Computed values

compound	space group	functional	result
La2Ni3Si (lanthanum nickel silicide)	Fmmm	DFT-r2SCAN	ħω_p 2.14 eV; vF,rms 2.48 ×10⁵ m/s; ρ0 × λ 28.8 ×10⁻¹⁶ Ω m²; smallest principal plasma frequency 2.10 eV; Drude plasma energy (maximum over directions) 2.21 eV; product of bulk resistivity and mean free path (ρ0λ) along the optimal axis 26.1 ×10⁻¹⁶ Ω m²
Sr2Pd6ZnSi (strontium palladium zinc silicide)	C2/m	DFT-r2SCAN	ħω_p 3.42 eV; vF,rms 5.25 ×10⁵ m/s; ρ0 × λ 23.2 ×10⁻¹⁶ Ω m²; smallest principal plasma frequency 2.89 eV; Drude plasma energy (maximum over directions) 3.91 eV; product of bulk resistivity and mean free path (ρ0λ) along the optimal axis 18.2 ×10⁻¹⁶ Ω m²
LaRh6SiSb3	P-6m2	DFT-r2SCAN	ħω_p 3.30 eV; vF,rms 3.56 ×10⁵ m/s; ρ0 × λ 17.8 ×10⁻¹⁶ Ω m²; smallest principal plasma frequency 3.20 eV; Drude plasma energy (maximum over directions) 3.35 eV; product of bulk resistivity and mean free path (ρ0λ) along the optimal axis 17.3 ×10⁻¹⁶ Ω m²
V-Al compound V8Al3	C2/m	DFT-r2SCAN	ħω_p 2.40 eV; vF,rms 1.85 ×10⁵ m/s; ρ0 × λ 18.0 ×10⁻¹⁶ Ω m²; smallest principal plasma frequency 1.44 eV; Drude plasma energy (maximum over directions) 3.24 eV; product of bulk resistivity and mean free path (ρ0λ) along the optimal axis 11.7 ×10⁻¹⁶ Ω m²
Ti-Mn-Fe compound Ti3MnFe4	P4/mmm	DFT-r2SCAN	ħω_p 3.85 eV; vF,rms 3.59 ×10⁵ m/s; ρ0 × λ 14.1 ×10⁻¹⁶ Ω m²; smallest principal plasma frequency 3.10 eV; Drude plasma energy (maximum over directions) 4.18 eV; product of bulk resistivity and mean free path (ρ0λ) along the optimal axis 12.4 ×10⁻¹⁶ Ω m²
La-Cu compound LaCu3	Pmmn	DFT-r2SCAN	ħω_p 3.56 eV; vF,rms 3.84 ×10⁵ m/s; ρ0 × λ 16.4 ×10⁻¹⁶ Ω m²; smallest principal plasma frequency 2.25 eV; Drude plasma energy (maximum over directions) 4.14 eV; product of bulk resistivity and mean free path (ρ0λ) along the optimal axis 12.8 ×10⁻¹⁶ Ω m²
La6ScGe2S14	P3	DFT-r2SCAN	ħω_p 0.76 eV; vF,rms 1.80 ×10⁵ m/s; ρ0 × λ 158 ×10⁻¹⁶ Ω m²; smallest principal plasma frequency 0.32 eV; Drude plasma energy (maximum over directions) 1.24 eV; product of bulk resistivity and mean free path (ρ0λ) along the optimal axis 61.4 ×10⁻¹⁶ Ω m²
Ba-Ga-Sn compound BaGaSn2	P21/m	DFT-r2SCAN	ħω_p 3.87 eV; vF,rms 8.30 ×10⁵ m/s; ρ0 × λ 32.2 ×10⁻¹⁶ Ω m²; smallest principal plasma frequency 1.11 eV; Drude plasma energy (maximum over directions) 5.46 eV; product of bulk resistivity and mean free path (ρ0λ) along the optimal axis 17.8 ×10⁻¹⁶ Ω m²
BaIrZn3	Pm-3m	DFT-r2SCAN	ħω_p 4.57 eV; vF,rms 6.09 ×10⁵ m/s; ρ0 × λ 16.6 ×10⁻¹⁶ Ω m²
Sr-Pt-Bi compound Sr4Pt3Bi8	P-4m2	r2SCAN+rVV10	ħω_p 4.78 eV; vF,rms 6.98 ×10⁵ m/s; ρ0 × λ 17.4 ×10⁻¹⁶ Ω m²; smallest principal plasma frequency 1.23 eV; Drude plasma energy (maximum over directions) 5.79 eV; product of bulk resistivity and mean free path (ρ0λ) along the optimal axis 12.1 ×10⁻¹⁶ Ω m²
Sc2Co4Ga3	C2/m	DFT-r2SCAN	ħω_p 2.68 eV; vF,rms 3.70 ×10⁵ m/s; ρ0 × λ 27.6 ×10⁻¹⁶ Ω m²; smallest principal plasma frequency 1.57 eV; Drude plasma energy (maximum over directions) 3.28 eV; product of bulk resistivity and mean free path (ρ0λ) along the optimal axis 19.3 ×10⁻¹⁶ Ω m²
Cr2FeB2 (chromium iron boride)	P4/mbm	DFT-r2SCAN	ħω_p 2.99 eV; vF,rms 2.47 ×10⁵ m/s; ρ0 × λ 14.4 ×10⁻¹⁶ Ω m²; smallest principal plasma frequency 2.83 eV; Drude plasma energy (maximum over directions) 3.06 eV; product of bulk resistivity and mean free path (ρ0λ) along the optimal axis 14.3 ×10⁻¹⁶ Ω m²
Pd7As2Se2	C2/m	DFT-r2SCAN	ħω_p 3.39 eV; vF,rms 4.58 ×10⁵ m/s; ρ0 × λ 20.8 ×10⁻¹⁶ Ω m²; smallest principal plasma frequency 3.00 eV; Drude plasma energy (maximum over directions) 4.02 eV; product of bulk resistivity and mean free path (ρ0λ) along the optimal axis 15.1 ×10⁻¹⁶ Ω m²
SrAu6Ge4 (strontium gold germanide)	I-42m	DFT-r2SCAN	ħω_p 3.99 eV; vF,rms 7.07 ×10⁵ m/s; ρ0 × λ 23.2 ×10⁻¹⁶ Ω m²; smallest principal plasma frequency 3.80 eV; Drude plasma energy (maximum over directions) 4.08 eV; product of bulk resistivity and mean free path (ρ0λ) along the optimal axis 22.8 ×10⁻¹⁶ Ω m²
ScZrGe2 (scandium zirconium germanide)	P2/c	DFT-r2SCAN	ħω_p 2.11 eV; vF,rms 3.33 ×10⁵ m/s; ρ0 × λ 39.6 ×10⁻¹⁶ Ω m²; smallest principal plasma frequency 2.04 eV; Drude plasma energy (maximum over directions) 2.21 eV; product of bulk resistivity and mean free path (ρ0λ) along the optimal axis 35.0 ×10⁻¹⁶ Ω m²
Sc3ZrAs4 (scandium zirconium arsenide)	Cmmm	DFT-r2SCAN	ħω_p 4.03 eV; vF,rms 7.35 ×10⁵ m/s; ρ0 × λ 22.4 ×10⁻¹⁶ Ω m²; smallest principal plasma frequency 3.98 eV; Drude plasma energy (maximum over directions) 4.09 eV; product of bulk resistivity and mean free path (ρ0λ) along the optimal axis 21.9 ×10⁻¹⁶ Ω m²